{"compound": "AlMn", "space_group": "P4/mmm, no. 123", "method": "PET-OMat-S (machine-learned potential)", "cell volume V [Å³]": 26.59, "number of formula units Z": 1}
{"compound": "Ir₂SnBaO₆", "space_group": "C2/m, no. 12", "method": "DFT-HSE06", "volume of the unit cell [Å³]": 312.4, "number of formula units Z": 2}
{"compound": "Zn₄S₃Te", "space_group": "Cm, no. 8", "method": "Stillinger-Weber (force field)", "cell volume V [Å³]": 355.2, "number of formula units Z": 2}
{"compound": "VSe", "space_group": "Cmcm, no. 63", "method": "PET-OMat-S (machine-learned potential)", "remark": "doubtful: it relaxed to a cell whose proportions differ from the given one's by over 8%", "volume of the unit cell [Å³]": 143.5, "number of atoms in the cell": 8}
{"compound": "CuBaSF", "space_group": "P4/nmm, no. 129", "method": "r2SCANh", "cell volume (8 atoms) [Å³]": 151.9}
{"compound": "zinc blende BePo", "method": "revTPSS", "volume of the unit cell (Z = 4) [Å³]": 200.6}
{"compound": "BeO", "space_group": "P63/m", "method": "DFT-PBEsol", "unit cell volume [Å³]": 97.76, "number of atoms in the cell": 12}
{"compound": "CuAu₂AsO₄", "space_group": "P1, no. 1", "method": "DFT-r2SCAN", "unit cell volume (8 atoms) [Å³]": 117.7, "volume per atom [Å³]": 14.71}
{"compound": "KNaIn2Si2", "space_group": "P4mm", "method": "DFT (LDA)", "volume of the unit cell [Å³]": 149.2, "number of atoms in the cell": 6}
{"compound": "delta-SnAu", "method": "HSEsol", "volume of the conventional unit cell (Z = 2) [Å³]": 89.52}
{"compound": "Ni₂Sc", "space_group": "Fd3̄m, no. 227", "method": "DFT-PBEsol", "unit cell volume (Z = 8) [Å³]": 316.2, "volume per atom [Å³]": 13.18}
{"compound": "C₅H₈F₄N₂O", "space_group": "C2/c, no. 15", "method": "r2SCAN+rVV10", "cell volume V (80 atoms) [Å³]": 676.3}
{"compound": "Mg₄Eu₃Sr", "space_group": "P4/mmm, no. 123", "method": "DFT-HSE06", "conventional cell volume (8 atoms) [Å³]": 285.6}
{"compound": "W", "method": "DFT-PBE", "unit-cell volume (2 atoms) [Å³]": 32.20}
{"compound": "In₄AuAg", "space_group": "P6̄m2, no. 187", "method": "DFT-PBEsol", "cell volume V (6 atoms) [Å³]": 132.7}
{"compound": "SnAlTi₄C₂", "space_group": "P6̄m2, no. 187", "method": "DFT-PBEsol", "volume of the unit cell [Å³]": 112.5, "number of atoms in the cell": 8}